monoclinic Ag2AuCsTe2 (C2/m) | r2SCAN+rVV10 | Cs 5p electron count per atom (filled states): 6.0 | DOS-weighted average of E − E_VBM over occupied Cs 5p states: -9.18 eV | Ag 4d electron count per atom (filled states): 9.9 | DOS-weighted average of E − E_VBM over occupied Ag 4d states: -4.35 eV | Au 5d electron count per atom (filled states): 9.8 | DOS-weighted average of E − E_VBM over occupied Au 5d states: -4.06 eV
Y4Rh2Zn5 (P2/m) | r²SCAN | ρ × λ (worst axis): 15.5 ×10⁻¹⁶ Ω m²
MoAuAl2 (P4/mmm) | r²SCAN | maximum local spin magnetic moment μ_spin within a sphere: 0.63 μ_B
Cu2GaBTe3Se (P1) | PBEsol | theoretical band gap: 0.57 eV
Cu(100) [Fm-3m] grown on AgLaOS(001) [P4/nmm], lattice match 2 | r2SCAN+rVV10 | shortest nearest-neighbor distance across the interface: 2.50 Å
monoclinic Ga2LaMg3 (C2/m) | r²SCAN | ρ × λ (worst axis): 30.3 ×10⁻¹⁶ Ω m²
α-SSn (Pnma) | RPBE | P-wave velocity: 1.98 km/s | transverse elastic wave velocity: 1.30 km/s | θD: 123 K; vs measured: longitudinal speed of sound 3715 m/s (ultrasonic pulse echo), transverse speed of sound 1701 m/s, or 1.701 km/s (ultrasonic pulse echo), Debye temperature 270 K (orthorhombic, 80 K)
bixbyite In2O3, complex formed by a C-for-O substitution and a F interstitial | HSE06 (remark: C_O–F_i(+3) can rearrange into a lower defect; C_O–F_i(+3) may not be converged; C_O–F_i(+2) can rearrange into a lower defect) | (+2/+3) defect level above the top of the valence band: 2.25 eV | (+2/+3) defect level below the bottom of the conduction band: 0.35 eV
4H-AlN (P63mc) | r²SCAN | switching energy barrier ΔE (upper limit): 300 meV atom⁻¹ | upper bound to the double-well depth of the polar distortion: 300 meV atom⁻¹ | upper bound on the theoretical polarization switching field: 82.7 MV/cm | E_nonpolar − E_polar: 300 meV atom⁻¹
monoclinic Bi2ClCrSe4 (C2/m) | r2SCAN+rVV10 | in-plane me*: 1.2 mₑ | DOS effective mass md* of the conduction band: 2.1 mₑ | effective density of states in the conduction band at 300 K: 7.4e+19 cm⁻³ | gap to the next-higher conduction band in the same spin channel: 0.23 eV | hole effective mass mh*: 0.67 mₑ | intralayer hole effective mass: 0.52 mₑ
MgIn2Te4 (I-4), electrons | r2SCAN+SOC | (PF/τ)_max (300 K): 9.4 ×10¹⁰ W/(m K² s) | (PF/τ)_max (600 K): 32 ×10¹⁰ W/(m K² s) | (PF/τ)_max (900 K): 56 ×10¹⁰ W/(m K² s)
monoclinic MnO6Sr2Te (P21/c) | r2SCAN+U | net spin moment: 0.00 μB/atom
CaF2 (Fm-3m), O on F's site | r2SCAN with HSE06 band edges | emission FWHM at 300 K for electron capture in charge state 0: 0.82 eV
monoclinic NpO6RbSr2 (P21/c) | r2SCAN shifted to the HSE06 gap+SOC | static index of refraction (electronic only): 1.89 | high-frequency relative permittivity: 3.58 | refractive index at 589 nm: 1.95 | double refraction at long wavelengths: 0.036 | refractive-index anisotropy at 589 nm: 0.038 | Vd: 20
tetragonal Cu2O2Sr (I41/amd) | r²SCAN | αV/3 at 300 K: 14.0 ×10⁻⁶ K⁻¹ | mode-averaged Grüneisen parameter ⟨γ⟩ at T = 300 K: 1.28 | thermal pressure slope αV·KT at 300 K: 3.1 MPa/K | ZPE-induced relative change in equilibrium volume: 0.62 % of volume | average atomic volume at 300 K: 14.82 A^3/atom | ρ(300 K): 5.53 g/cm³; vs measured: density 5.54 g/cm³ (single crystal, X-ray density, X-ray diffraction)
monoclinic AgCsScTe3 (P21/m) | r2SCAN+rVV10 | density of states at the Fermi energy: 0.29 per eV per atom
GaWMoO6 (Pc) | r2SCAN+U | conduction-band effective mass at 9° from the a axis: 2.1 mₑ | electron effective mass along b: 2.3 mₑ | electron effective mass along a direction 9° from the reciprocal axis c*: 9.7 mₑ
orthorhombic CoReSe4 (Cmmm) | PBEsol | atomic volume: 19.1 A^3/atom
monoclinic BaKO3Rh (C2/m) | r²SCAN | DOS effective mass md* of the conduction band: 14 mₑ | effective density of states in the conduction band at 300 K: 1.3e+21 cm⁻³ | gap to the next-higher conduction band in the same spin channel: 0.00 eV | hole effective mass mh*: 1.9 mₑ | density-of-states mass md* for holes: 7.5 mₑ | effective density of states for holes at T = 300 K: 5.1e+20 cm⁻³
orthorhombic Ba2CuNi2 (Immm) | r²SCAN | plasma energy: 3.00 eV | Fermi-surface rms average of vF: 4.37 ×10⁵ m/s | resistivity–mean free path product (ρλ): 25.5 ×10⁻¹⁶ Ω m² | minimum plasma frequency: 1.76 eV | ħω_p (max): 3.57 eV | resistivity–mean free path product along the best axis: 19.6 ×10⁻¹⁶ Ω m²
trigonal BaBi2Sr2 (P-3m1) | r2SCAN+rVV10 | E_f: -1.13 eV atom⁻¹
C15 Pt2Yb, neutral Yb vacancy defect, cell size N_atoms = 24 | PBEsol | electronic DOS in a window of about ±0.4 eV centered on the Fermi energy: 0.528 states/eV per atom
LaV0.25Fe0.75O3 (Pnma), random solid solution | r2SCAN+U | atomic volume: 12.2 A^3/atom
FeGaMn2, (110) surface slab, ≈8 Å thick, Ga → Sn substitution at the outermost Ga sites | PBEsol (remark: doubtful) | theoretical band gap: 0.00 eV